Simulation summary

At the DFT-r2SCAN level, Hf2FeRu [P4/mmm] shows an absorptive part ε2 of the interband dielectric function averaged from 800 to 2500 nm of 30. According to r2SCAN+rVV10, PuBi [Fm-3m] has an imaginary part of the dielectric constant due to interband transitions at 3 eV of 10 and an imaginary part of the dielectric constant due to interband transitions at 5 eV of 9.6. According to r2SCAN+rVV10, GaGeTe3 [Cmc21] (remark: has imaginary modes) has a lowest phonon frequency ω_min (imaginary shown as negative) of -10 1/cm and an upper limit of the phonon spectrum of 230 1/cm. According to DFT-HSE06, clinopyroxene cobalt metagermanate has a calculated band gap of 2.9 eV. At the DFT-r2SCAN level, Y2ZrGaN [P4/mmm] shows a resistivity–mean free path product along the worst axis of 21.5 ×10⁻¹⁶ Ω m². According to HSE06 with spin–orbit coupling, the Zn0.6875Cd0.3125S0.4375Se0.5625/CdxMg1−xS (x = 0.1875) heterojunction, strained to GaAs (001) has an electron barrier from Zn0.6875Cd0.3125S0.4375Se0.5625 into Cd0.1875Mg0.8125S of 0.487 eV, a hole barrier from Zn0.6875Cd0.3125S0.4375Se0.5625 into Cd0.1875Mg0.8125S of 1.184 eV, a calculated band gap Eg of Zn0.6875Cd0.3125S0.4375Se0.5625 of 2.218 eV and a calculated band gap Eg of Cd0.1875Mg0.8125S of 3.889 eV. At the DFT-r2SCAN level, Cu3Sn4 [R-3m] shows an intrinsic resistivity at 300 K of 9 μΩ·cm. According to PET-OMAD-S (machine-learned potential), Sn2GeSi [I212121] has a modulus of rigidity (Hill average) of 25.34 GPa, a VRH-averaged elastic modulus E of 65.71 GPa, a polycrystalline Poisson's ratio ν (Hill average) of 0.297, an empirical-model Hv of 3.826 GPa, a polycrystalline longitudinal elastic wave velocity vl of 4.141 km s⁻¹ and a S-wave velocity of the polycrystalline material of 2.226 km s⁻¹. At the DFT-r2SCAN level, TiPd4Sn [C2/m] shows a formation energy per atom of -0.6 eV/atom. According to r2SCAN+U+rVV10 shifted to the HSE06 gap, K2TlCrCl6 [P21/c] has a refractive index at 589 nm for light polarized at 6° to a of 1.91, a RI at 589 nm (close to the ab-plane normal) of 1.92 and a refractive index for 589 nm light polarised parallel to the b-axis of 1.93. According to r2SCAN+rVV10, RuSbS [P21/c] has a density ρ of 7.70 g/cc, a formation energy with respect to competing phases of -36 meV/atom and a cohesive energy per atom of 4.74 eV/atom. Experimentally, RuSbS (P21/c) has a density of 7.76 g/cm³ (arsenopyrite type, 298 K, X-ray density). At the r2SCAN+rVV10 level, a CsCl-type PrMg(110)/zircon-type HfSiO4(101) junction (remark: this method failed a lab check: work of separation) shows a work of separation (WoS) of 1.59 J/m2. At the DFT-HSE06 level, holes in Cs2NaTbCl6 [Fm-3m] shows a thermopower at 600 K for a doping level of 1e+18 cm⁻³ of 802 uV/K, a thermopower at 600 K for a doping level of 1e+19 cm⁻³ of 603 uV/K, a thermopower at 600 K for a doping level of 1e+20 cm⁻³ of 405 uV/K and a thermopower at 600 K for a doping level of 1e+21 cm⁻³ of 206 uV/K. At the DFT-r2SCAN level, KBaP [P-62m] shows a density ρ of 3.49 g/cc, a formation energy with respect to competing phases of 62 meV/atom and a cohesive energy per atom of 2.92 eV/atom. At the r2SCAN+rVV10 shifted to the HSE06 gap level, Rb2PaU2Se6 [C2/m] shows a calculated optical absorption onset relative to Eg of 0.00 eV, an E_onset (direct absorption, α = 10/μm) of 1.13 eV, an α_direct at λ = 589 nm of 7.8 per μm and an ideal solar cell efficiency η (thickness L = 0.5 μm, direct absorption) of 31.0 %. According to PET-OMAD-S+D3(BJ) (machine-learned potential), an ultrathin sheet of Sb6S3Se2Te4 [Cm] (N = 2 layers) has a cleaving energy of 0.7 J/m2. According to r2SCAN with HSE06 band edges, a Ge vacancy in MgGa2GeN4 [I-42m] (in the growth limit that most favours this defect) (remark: further charges may be stable) has a charge-state -2 formation energy (EF at the VB maximum) of 12.84 eV, a charge-state -3 formation energy (EF at the VB maximum) of 16.19 eV and a charge-state -4 formation energy (EF at the VB maximum) of 19.95 eV. According to DFT-PBEsol, Pt10ZnHgAl4 [Immm] has a formation energy per atom of -0.7 eV/atom. According to DFT-HSE06, Ag3Sc3ZrTe8 [R-3m] has a calculated band gap of 0.6 eV. At the DFT-r2SCAN level, the Ta2B–Si(110) interface shows an interfacial energy of 1.15 J/m2. At the DFT-r2SCAN level, Pd3Ag5 [Cmmm] shows an elastic stiffness constant C44 of 44.8 GPa, an elastic stiffness constant C55 of 64.3 GPa and an elastic stiffness constant C66 of 67.9 GPa. According to r2SCAN+rVV10, Ba4SbAs2 [I-42d] has a calculated energy gap including spin-orbit interaction of 0.00 eV. According to r2SCAN+rVV10, MgHgTe2 [Pmn21] has an average phonon frequency of the Mg atoms of 227 1/cm, an average phonon frequency of the Hg atoms of 58 1/cm and an average phonon frequency of the Te atoms of 101 1/cm. At the r2SCAN with spin–orbit coupling level, negative charge carriers (e⁻) in YGaI [P-3m1] (remark: The undoped crystal's own electrons and holes change the coefficient by 10 μV/K or more up to 10²⁰ per cm³ at 300 K, up to 10²¹ at 600 K and up to 10²¹ at 900 K, and the second set's often at heavier doping and lower temperature too. Those values hang on the overlap, and on giving electrons and holes the same relaxation time. r2SCAN can close a real gap. HSE06 gives these bands no gap) shows a maximum power factor divided by relaxation time at 300 K of 6.5 ×10¹⁰ W/(m K² s), a maximum power factor divided by relaxation time at 600 K of 16 ×10¹⁰ W/(m K² s) and a maximum power factor divided by relaxation time at 900 K of 26 ×10¹⁰ W/(m K² s).